compound; symmetry; functional; remark; result
MoWS2Se2; Cm; GFN1-xTB (tight binding); doubtful: it relaxed to a cell whose proportions differ from the given one's by over 8%; "unit cell volume 214.3 Å³; number of formula units Z 2; volume per atom 17.86 Å³"
Ag2FePd3; P4/mmm; r²SCAN+rVV10; -; "unit cell volume (6 atoms) 90.87 Å³; volume per atom 15.15 Å³"
RhAgK2Cl6; Fm-3m; r2SCAN; -; "unit cell volume 990.9 Å³; number of atoms in the cell 40"
ZrWC2; R-3m; PBE; -; "unit cell volume (hexagonal axes, 12 atoms) 138.7 Å³; volume per atom 11.56 Å³"
Sc3Te; Cmcm; r²SCAN+rVV10; -; "unit cell volume 375.8 Å³; number of formula units Z 4"
Mg2Cd3S3Te2; R3m; HSE06; -; "unit cell volume (hexagonal axes) 847.7 Å³; number of formula units Z 3"
PuAc2LiS5; Cmc2_1; r2SCAN; -; unit cell volume (36 atoms) 879.1 Å³
Cs4Cu2PBi; Amm2; LDA; -; "unit cell volume (16 atoms) 532.0 Å³; volume per atom 33.25 Å³"